DFT results

With a search for hops corrected in HSE06 (with a learned potential, which alone relaxed some or all structures), we obtain for YAG (Al5Y3O12) (#230) a HSE06 migration barrier of interstitial Cu along the lowest-energy path of 0.412 eV.
With r2SCAN+rVV10 with HSE06 band edges, we obtain for the rhombohedral MgTiO3(01-12)/orthorhombic Ta3N5(110) interface a hole barrier from MgTiO3 into Ta3N5 of -2.01 eV and an electron barrier from Ta3N5 into MgTiO3 of 1.02 eV.
With r2SCAN+rVV10, we obtain for cubic TiN(100) covered by cubic ZrN(100) a work of interfacial separation of 1.33 J/m^2, a shortest distance across the interface of 2.28 Å and a contact potential difference Φ(ZrN) − Φ(TiN) of -0.602 eV.
With LDA, we obtain for CdSiBi2 (#122) (uniaxial strain ε = +1% along [100]) a strain-induced change in total energy of 0.362 meV per atom and a uniaxial stress σ (positive in tension) of 0.374 GPa.
Calculations on Ga3Ti4Zr2N3 (#15) with r2SCAN yield a DOS(E_F) of 0.37 per eV per atom.
Calculations on Mn8Ti3Sc (#160) with r2SCAN yield a calculated E_g of 0.00 eV.
Calculations on palmierite-type Ba3Nb2O8 (R-3m) with HSE12s yield a calculated E_g of 6.39 eV.
Calculations on the (12-32) Mg2Ca7Sb2Te6 surface (#166) with r2SCAN+rVV10 yield a specific surface energy of 0.57 J/m^2.
With HISS, we obtain for a (100)-oriented film of ordered Hf0.5Ti0.5C (thickness ≈ 10 Å, indexed as {110} in the underlying cubic cell, Nb substituted for the outermost Ti) a WF of 3.76 eV.
Calculations on Al3Pd2IrSc3 (#189) with r2SCAN yield a Sc 3d PDOS per atom integrated over occupied states of 1.7, a DOS-weighted average of E − E_F over occupied Sc 3d states of -2.07 eV, an Ir 5d PDOS per atom integrated over occupied states of 8.1, a DOS-weighted average of E − E_F over occupied Ir 5d states of -3.14 eV, a Pd 4d PDOS per atom integrated over occupied states of 9.3 and a DOS-weighted average of E − E_F over occupied Pd 4d states of -3.80 eV.
With r2SCAN+rVV10, we obtain for SrTeS3 (Pna21) a bulk modulus K of 32 GPa.
Calculations on ScYC (#156) with r2SCAN+rVV10 yield an average volume per atom of 20.4 Å^3/atom.
With r2SCAN+rVV10 with HSE06 band edges, we obtain for a N vacancy in C4H4BrN2NaO3 (#15) (8f site at (0.25, 0.49, 0.99), in equilibrium with the host's decomposition products) a formation energy (charge +1, Fermi level at VBM) of 0.91 eV, a formation energy (charge 0, Fermi level at VBM) of 2.39 eV and a formation energy (charge -1, Fermi level at VBM) of 5.75 eV.
With r2SCAN+rVV10, we obtain for a Mo substitutional on In in thortveitite-type In2Si2O7 (1 in every 6 substituted) an energy of substitution of 0.95 eV.
With PBEsol, we obtain for neutral Ga on the Sc site in GaCuHfSc (#216) (32-site supercell) a mean density of states in a window of roughly ±0.4 eV centred on E_F of 0.737 states/eV per atom, a M_tot per cell of 0.002 Bohr magnetons and a highest spin magnetic moment among all atomic sites of 0.000 Bohr magnetons.
Experimentally, Li2SiO3 (Cmc21) has a density of 2.48 g/cm³. With r2SCAN, we obtain for Li2SiO3 (#12) a volumetric mass density of 3.33 g/cm^3, an energy above the lowest-energy combination of other phases of 74 meV per atom and a cohesive energy of the solid of 5.38 eV per atom.
Calculations on Li2MnV(P2O7)2 (P1) with r2SCAN+U shifted to the HSE06 gap yield a refractive index extrapolated to infinite wavelength of 1.73, an electronic dielectric constant of 2.99, an index of refraction n for 589 nm light of 2.09, an optical birefringence (λ → ∞) of 0.187, a birefringence at a wavelength of 589 nm of 0.982 and an E_onset (direct absorption, α = 1/μm) of 2.18 eV.
With r2SCAN+rVV10, we obtain for Amm2 BaTiO3(010) on I-42d CuAlS2(101) a work of interfacial separation of 1.40 J/m^2, a shortest distance across the interface of 1.77 Å and an interface dipole potential of -2.30 eV.
With r2SCAN, we obtain for InAsS (#11) (uniaxial strain ε = +0.8% along [100]) a lowest ω_opt(Γ) (< 0 if imaginary) of 25.88 1/cm.
With TASK, we obtain for AlScCO (#186) a calculated energy difference ΔE_g between the smallest direct and fundamental band gaps in TASK of 1.26 eV.
Calculations on WLaO4 (#65) with AM05+U+SOC (remark: doubtful: a missing or small moment may come from starting with too little spin, or none) yield a mean density of states in a window of roughly ±0.2 eV centred on E_F of 0.402 states/eV per atom.
Calculations on Ga4Al2Te3S3 (Cmc21) with r2SCAN+rVV10 yield an average volume per atom of 26.2 Å^3/atom.
With SevenNet-0 (machine-learned potential), we obtain for L12 Ni3Ti (#221) (remark: without LO-TO splitting) a maximum zone-center phonon frequency (no LO-TO splitting) of 254 1/cm.
Calculations on In3Te4 (R-3m) (-0.8% uniaxial strain along [1-100]) with r2SCAN+D3(BJ) yield an average volume per atom of 30.9 Å^3/atom.
Calculations on ZnNiHf (#189) with r2SCAN yield an average QTAIM atomic volume of Hf of 14.0 Å3, an average QTAIM atomic volume of Ni of 16.3 Å3 and an average QTAIM atomic volume of Zn of 14.8 Å3.
With r2SCAN+rVV10, we obtain for I-42d CuGaTe2(110) on I-42d CdSnP2(110) a work of separation (WoS) of 1.36 J/m^2, a minimum film–substrate interatomic distance of 2.22 Å and an interface dipole energy of -0.12 eV.
Calculations on AlFeLa3S7 (#173) with r2SCAN and HSE06 yield a low-frequency dielectric constant of 17.7.
With r2SCAN, we obtain for W2Ba3O9 (#167) a heat of formation of -2.92 eV per atom.
With r2SCAN+rVV10 with HSE06 band edges, we obtain for the rock-salt MgO(100)/orthorhombic CuSbS2(001) interface a hole barrier from MgO into CuSbS2 of -1.51 eV and an electron barrier from CuSbS2 into MgO of 3.54 eV.
Calculations on BaMnCO3F2 (#176) with r2SCAN+U and HSE06 yield a highest polar LO phonon frequency of 1543 1/cm.
Calculations on GaCrMoC (#164) with HISS yield an average volume per atom of 11.6 Å^3/atom.
Calculations on Ge on Sn's site in Heusler Ru2TiSn (Fm-3m) (in the growth that favours it most) with r2SCAN with HSE06 band edges yield a formation energy (E_F = E_g/2) of 0.18 eV.